DFT results

r²SCAN predicts that the CaSnF$_{6}$ (110) surface (Fm-3m) (terminated by 2 F, with CaSnF$_{2}$ beneath) has a surface relaxation Δz of the outer F atoms (relative to the slab center, outward positive) of -0.05 Å.
r²SCAN predicts that the SrPd$_{2}$Al$_{5}$ (011) surface (Immm) (terminated by half a layer of Sr, with Al beneath) has a surface relaxation Δz of the outer Sr atoms (relative to the slab center, outward positive) of -0.18 Å.
r²SCAN predicts that the L21 Co$_{2}$MnSn (111) surface (terminated by half a layer of Mn, with Co beneath) has a surface relaxation Δz of the outer Mn atoms (relative to the slab center, outward positive) of -0.17 Å.
r²SCAN gives the (100) surface of V3CP (Cmcm) (ending in V3CP over V3CP) a surface relaxation Δz of the outer V atoms (relative to the slab center, outward positive) of -0.18 Å, a surface relaxation Δz of the outer C atoms (relative to the slab center, outward positive) of -0.07 Å and a surface relaxation Δz of the outer P atoms (relative to the slab center, outward positive) of 0.21 Å.